Simulation summary

ordered Mg0.75Zn0.25O [P-43m], H in an interstitial position (H_i), in the growth environment that most promotes this defect by r2SCAN with HSE06 band edges -> defect formation energy E^f for a mid-gap Fermi level 0.81 eV